First-principles data

At the r2SCAN+rVV10 level, RhSbS4 [C2/m] (at 600 K) shows a κL along a of 1.8 W/mK, a κph ∥ b of 19 W/mK and a lattice thermal conductivity along the c axis of 17 W/mK.
At the DFT-r2SCAN level, Li3LaBi2 [P-3m1] (at 600 K) shows a lattice heat conductivity of 1.5 W/mK, a κ_lat without phonon-isotope scattering of 1.5 W/mK, a κph with boundary scattering for 100 nm grains of 1.2 W/mK, a lattice thermal diffusivity αL of 0.89 mm²/s, an isochoric heat capacity per unit volume of 1.65 MJ/(m³ K) and a heat-capacity-weighted mean anharmonic linewidth relative to frequency (%) of 7.4.
At the r2SCAN+U level, CuNi9O10 [P-1, No. 2] (T = 300 K) shows a lattice heat conductivity of 12 W/mK, a κ_lat without phonon-isotope scattering of 12 W/mK, a κph with boundary scattering for 100 nm grains of 8.1 W/mK, a lattice thermal diffusivity αL of 3.3 mm²/s, an isochoric heat capacity per unit volume of 3.68 MJ/(m³ K) and a heat-capacity-weighted mean anharmonic linewidth relative to frequency (%) of 2.1.
At the r2SCAN+U level, Ni2Mn3O8 [C2/m, No. 12] (T = 300 K) shows a lattice heat conductivity of 28 W/mK, a κ_lat without phonon-isotope scattering of 28 W/mK, a κph with boundary scattering for 100 nm grains of 13 W/mK, a lattice thermal diffusivity αL of 9.4 mm²/s, an isochoric heat capacity per unit volume of 2.96 MJ/(m³ K) and a heat-capacity-weighted mean anharmonic linewidth relative to frequency (%) of 0.81.
According to r2SCAN+rVV10, InAsSe [Pnma] (at 600 K) has a lattice heat conductivity of 2.4 W/mK, a κ_lat without phonon-isotope scattering of 2.4 W/mK, a κph with boundary scattering for 100 nm grains of 1.8 W/mK, a lattice thermal diffusivity αL of 1.6 mm²/s, an isochoric heat capacity per unit volume of 1.53 MJ/(m³ K) and a heat-capacity-weighted mean anharmonic linewidth relative to frequency (%) of 3.3.
According to DFT-r2SCAN, Sr3Ga3Ge2TaO14 [P321, No. 150] (T = 600 K) has a lattice heat conductivity of 1.1 W/mK, a κ_lat without phonon-isotope scattering of 1.1 W/mK, a κph with boundary scattering for 100 nm grains of 1.1 W/mK, a lattice thermal diffusivity αL of 0.41 mm²/s, an isochoric heat capacity per unit volume of 2.81 MJ/(m³ K) and a heat-capacity-weighted mean anharmonic linewidth relative to frequency (%) of 6.6.
At the r2SCAN+rVV10 level, MoTeS [R3m, No. 160] (T = 600 K) shows a κL along a of 21 W/mK, a κph ∥ b of 21 W/mK and a lattice thermal conductivity along the c axis of 1.5 W/mK.
At the DFT-r2SCAN level, Na3IrO4 [Cmmm, No. 65] (T = 600 K) shows a κL along a of 2.1 W/mK, a κph ∥ b of 2.5 W/mK and a lattice thermal conductivity along the c axis of 6.8 W/mK.